First-principles data

DFT (r2SCAN) gives WFe2Ni2 (space group C2/m) a color coordinate L* of 80, a CIELAB a* (+ red, − green) of 2, a CIELAB b* (+ yellow, − blue) of 0.00 and a CIELAB chroma of 2.
DFT (r2SCAN) gives Y3Pt8Zn (space group R3m) a color coordinate L* of 81, a CIELAB a* (+ red, − green) of -6, a CIELAB b* (+ yellow, − blue) of 0.00 and a CIELAB chroma of 6.
DFT (r2SCAN) predicts that NiRu2Ga3 (space group P4/mmm) has a color coordinate L* of 73, a CIELAB a* (+ red, − green) of -3, a CIELAB b* (+ yellow, − blue) of 3 and a CIELAB chroma of 4.
r2SCAN+rVV10 gives La4PTeS2 (space group P2/m) a color coordinate L* of 46, a CIELAB a* (+ red, − green) of -7, a CIELAB b* (+ yellow, − blue) of -15 and a CIELAB chroma of 16.
DFT (r2SCAN) predicts that V6MoRu (space group Amm2) has a color coordinate L* of 82, a CIELAB a* (+ red, − green) of 0.00, a CIELAB b* (+ yellow, − blue) of 3 and a CIELAB chroma of 3.
DFT (r2SCAN) gives ScIr4CuGa2 (space group P4/mmm) a color coordinate L* of 75, a CIELAB a* (+ red, − green) of 0.00, a CIELAB b* (+ yellow, − blue) of -5 and a CIELAB chroma of 5.
DFT (r2SCAN) gives Mg2AgIn2 (space group Amm2) a color coordinate L* of 93, a CIELAB a* (+ red, − green) of -1, a CIELAB b* (+ yellow, − blue) of -1 and a CIELAB chroma of 2.
DFT (r2SCAN) gives CaZrNbIr2 (space group I-4m2) a color coordinate L* of 69, a CIELAB a* (+ red, − green) of 2, a CIELAB b* (+ yellow, − blue) of -2 and a CIELAB chroma of 3.
DFT (r2SCAN) predicts that Sr2AgSi2 (space group C2/m) has a color coordinate L* of 68, a CIELAB a* (+ red, − green) of -2, a CIELAB b* (+ yellow, − blue) of -1 and a CIELAB chroma of 2.
DFT (r2SCAN) predicts that Y6GaSe2S3 (space group C2/m) has a color coordinate L* of 65, a CIELAB a* (+ red, − green) of 3, a CIELAB b* (+ yellow, − blue) of 2 and a CIELAB chroma of 4.
DFT (r2SCAN) gives Pd7InP2Te2 (space group I4/mmm) a color coordinate L* of 86, a CIELAB a* (+ red, − green) of -2, a CIELAB b* (+ yellow, − blue) of 4 and a CIELAB chroma of 5.
DFT (r2SCAN) gives Y4PdAg (space group F-43m) a color coordinate L* of 80, a CIELAB a* (+ red, − green) of -2, a CIELAB b* (+ yellow, − blue) of -3 and a CIELAB chroma of 4.
DFT (r2SCAN) predicts that ScHfRhPt (space group F-43m) has a color coordinate L* of 71, a CIELAB a* (+ red, − green) of 24, a CIELAB b* (+ yellow, − blue) of 23 and a CIELAB chroma of 34.
DFT (r2SCAN) predicts that Sc2Ni2Rh4P (space group I4/mmm) has a color coordinate L* of 81, a CIELAB a* (+ red, − green) of 0.00, a CIELAB b* (+ yellow, − blue) of 9 and a CIELAB chroma of 9.
DFT (r2SCAN) gives ZrCu7In5 (space group Imm2) a color coordinate L* of 79, a CIELAB a* (+ red, − green) of 4, a CIELAB b* (+ yellow, − blue) of -2 and a CIELAB chroma of 5.
DFT (r2SCAN) predicts that CaGa2Si2 (space group P-3m1) has a color coordinate L* of 75, a CIELAB a* (+ red, − green) of 4, a CIELAB b* (+ yellow, − blue) of -7 and a CIELAB chroma of 8.
DFT (r2SCAN) gives Ba2PtZn3Sn4 (space group P-4m2) a color coordinate L* of 80, a CIELAB a* (+ red, − green) of -3, a CIELAB b* (+ yellow, − blue) of 4 and a CIELAB chroma of 5.
DFT (r2SCAN) gives HfRhCu2 (space group I4/mmm) a color coordinate L* of 76, a CIELAB a* (+ red, − green) of 0.00, a CIELAB b* (+ yellow, − blue) of -3 and a CIELAB chroma of 3.
DFT (r2SCAN) predicts that HfCuGe2 (space group P4/nmm) has a color coordinate L* of 79, a CIELAB a* (+ red, − green) of -3, a CIELAB b* (+ yellow, − blue) of 6 and a CIELAB chroma of 7.
DFT (r2SCAN) predicts that RhPt2Cu8 (space group C2/m) has a color coordinate L* of 83, a CIELAB a* (+ red, − green) of 1, a CIELAB b* (+ yellow, − blue) of 5 and a CIELAB chroma of 5.
DFT (r2SCAN) gives La2Ir4PdGe3 (space group P-4m2) a color coordinate L* of 77, a CIELAB a* (+ red, − green) of 0.00, a CIELAB b* (+ yellow, − blue) of 4 and a CIELAB chroma of 4.
DFT (r2SCAN) predicts that TiWCr4 (space group F-43m) has a color coordinate L* of 85, a CIELAB a* (+ red, − green) of -2, a CIELAB b* (+ yellow, − blue) of 4 and a CIELAB chroma of 5.
DFT (r2SCAN) gives Zr10Ga3Bi3 (space group P-62m) a color coordinate L* of 78, a CIELAB a* (+ red, − green) of -4, a CIELAB b* (+ yellow, − blue) of 7 and a CIELAB chroma of 8.
DFT (r2SCAN) predicts that Sr3Zn2Si4 (space group C2/m) has a color coordinate L* of 70, a CIELAB a* (+ red, − green) of -3, a CIELAB b* (+ yellow, − blue) of 0.00 and a CIELAB chroma of 3.